First-principles data

the NiSi64 (111) surface (P-43m) (terminated by 16 Si, with 16 Si and Ni beneath) was studied in DFT-r2SCAN, where its E_vac − EF equals 4.68 eV.

Ru3As7P5 (P1) was studied in DFT-PBEsol, where its lowest zone-center optical phonon frequency (negative if imaginary) equals 116.4 1/cm.

LaHg3Al (I4mm) (-0.5% biaxial strain in the (001) plane) was studied in DFT-r2SCAN, where its lowest zone-center optical phonon frequency (negative if imaginary) equals 35.77 1/cm.

Within HSE06 + spin-orbit coupling, ZrCoP (Pnma) is found to have an intrinsic σ/τ along the a axis at 300 K of 16 ×10¹⁸ per Ω m s, an intrinsic σ/τ along the a axis at 600 K of 16 ×10¹⁸ per Ω m s, an intrinsic σ/τ along the a axis at 900 K of 17 ×10¹⁸ per Ω m s, a ratio of b-axis electrical conductivity to relaxation time at 300 K without doping of 30 ×10¹⁸ per Ω m s, a ratio of b-axis electrical conductivity to relaxation time at 600 K without doping of 39 ×10¹⁸ per Ω m s and a ratio of b-axis electrical conductivity to relaxation time at 900 K without doping of 50 ×10¹⁸ per Ω m s.

Within RPBE, the LaPd2In (10-13) surface (P63/mmc) (slab: large) is found to have an oxygen adsorption energy calculated with the RPBE functional of -2.02 eV.

TaTi3Si4 (Pm) was studied in optB88-vdW, where its calculated Eg equals 0.00 eV.

Within DFT-r2SCAN, Ba2LaAg (P4mm) is found to have a La–Ag nearest-neighbor distance of 3.25 Å, a Ba–Ag nearest-neighbor distance of 3.60 Å and a nearest-neighbour Ba–Ba distance of 4.06 Å.

Within DFT-r2SCAN, NbPS (Immm) is found to have a calculated Eg of 0.00 eV. In experiments on it, the band gap is 0 eV (a metal, no gap).

V6CrFe (Cmmm) was studied in DFT-r2SCAN, where its G equals 71.9 GPa, its elastic modulus equals 188 GPa, its Poisson's ratio σ equals 0.31, its crystal density equals 6.76 g/cc, its bulk modulus of elasticity equals 162 GPa and its Ranganathan–Ostoja-Starzewski anisotropy index equals 0.69.

Within DFT-HSE06, BePd2S3 (C2/m) is found to have a calculated Eg^dir of 1.72 eV.

Within DFT-r2SCAN, Ca2IrCu3 (R-3m) is found to have an atomic volume of 16.8 Å^3/atom.

C15H8ClFO2 (P-1) was studied in r2SCAN+rVV10, where its atomic volume equals 10.4 Å^3/atom.